Simulation summary

When Ba$_{3}$ScP$_{3}$ [Pnma] is calculated with r²SCAN+rVV10 shifted to the HSE06 gap, the calculated absorption onset relative to the band gap is 0.09 eV, the direct absorption onset at α = 10 μm⁻¹ is 2.12 eV, the direct absorption coefficient at 589 nm is 9.1 per μm and the η$_{max}$ of an ideal 0.5 μm thick solar cell (direct transitions only) is 25.9 %. When Bi5In2O12 [C2/m] is calculated with r²SCAN+rVV10, the mass density is 8.96 g/cm3, the decomposition energy ΔE$_{d}$ (compound minus competing phases) is 77 meV/atom, the E$_{coh}$ is 4.06 eV atom⁻¹ and the DOS at the Fermi level is 0.32 per eV per atom. When Ba$_{2}$BiCmO$_{6}$ [P2$_{1}$/c] is calculated with r²SCAN, the ΔE$_{hull}$ is 0.0 meV/atom, the E$_{coh}$ is 5.29 eV atom⁻¹, the mass density is 8.31 g/cm3, the total magnetic moment is 0.00 μB per formula unit and the SOC-corrected formation energy is -2.522 eV atom⁻¹. We ran r²SCAN shifted to the HSE06 gap on UTiNb$_{2}$O$_{10}$ [Fddd] and found that its static index of refraction (electronic only) is 2.10, its high-frequency dielectric constant is 4.42, its 589 nm refractive index is 2.16, its static electronic birefringence is 0.021, its birefringence at 589 nm is 0.022 and its Abbe's number is 27. We ran r²SCAN+U on SrCo(AsO$_{4}$)(OH) [P2$_{1}$2$_{1}$2$_{1}$] and found that its rigidity modulus is 44.8 GPa, its Young's modulus (Y) is 115 GPa, its Poisson's ratio is 0.28, its mass density is 4.72 g/cm3, its bulk modulus (K) is 87.6 GPa and its A$_{U}$ is 0.23. We ran r²SCAN+rVV10 on Rb$_{2}$IrBr$_{2}$Cl$_{4}$ [I4/mmm] and found that its main component V$_{zz}$ of the EFG tensor at Rb is -0.07 ×10²¹ V/m², its modulus of the rubidium nuclear quadrupole coupling e²Qq/h is 0.211 MHz, its max. NQR freq. (Rb) is 0.105 MHz, its main component V$_{zz}$ of the EFG tensor at Br is 41.6 ×10²¹ V/m² and its EFG asymmetry parameter η at the Br site is 0.00. We ran r²SCAN+rVV10 on C$_{15}$H$_{17}$ClN$_{2}$ [P$\bar{1}$] and found that its hole mass 2° off the a-axis is 3.5 m0 and its effective mass of holes at 5° to the c-axis is 36 m0. When VMo [Cmm2] (on the lattice of NbMo) is calculated with r²SCAN, the bulk resistivity at room temperature is 21.7 μΩ-cm. We ran r²SCAN shifted to the HSE06 gap on Sr2Mn2O4Se [Pnma] and found that its static index of refraction (electronic only) is 2.09, its high-frequency dielectric constant is 4.38, its 589 nm refractive index is 2.18, its static electronic birefringence is 0.123, its birefringence at 589 nm is 0.177 and its Abbe's number is 17. When ordered Cs$_{2}$Rb$_{2}$Zn$_{0.5}$Hg$_{0.5}$Bi$_{2}$ [C2/m] (at 1 GPa) is calculated with GGA-PBEsol, the volume per atom is 48.0 Å³/atom. When La$_{4}$Ni$_{3}$Pb$_{4}$ [R3] is calculated with r²SCAN, the electronic density of states at the Fermi level N(E$_{F}$) is 0.70 per eV per atom. We ran r²SCAN on KAu$_{2}$P [I$\bar{4}$2d] (-0.75% biaxial strain in the (001) plane) (remark: doubtful) and found that its electron band mass is 0.40 m0. We ran DFT-LDA on tin disulfide [Pnnm] and found that its volume per atom is 23.4 Å³/atom. When SrMgAgSn$_{2}$ [I$\bar{4}$m2] is calculated with r²SCAN, the 450 nm reflectance is 45 %, the 550 nm reflectance is 48 %, the 633 nm reflectance is 44 % and the 650 nm reflectance is 43 %. We ran r²SCAN on ScZr$_{2}$Co$_{9}$ [R$\bar{3}$m] and found that its average atomic basin volume of scandium from Bader analysis is 10.8 Å3, its average atomic basin volume of zirconium from Bader analysis is 13.7 Å3 and its average atomic basin volume of cobalt from Bader analysis is 13.6 Å3. We ran HSE on V$_\text{Se}$ in CuZn$_{2}$AlSe$_{4}$ [I$\bar{4}$2m] and found that its (+2/0) transition level above the valence band is 0.87 eV, its (+2/0) transition level below the conduction band is 1.37 eV, its (0/−1) acceptor level above the valence band is 1.86 eV, its (0/−1) acceptor level below the conduction band is 0.38 eV, its (−1/−2) double acceptor level above the valence band is 2.23 eV and its (−1/−2) double acceptor level below the conduction band is 0.01 eV.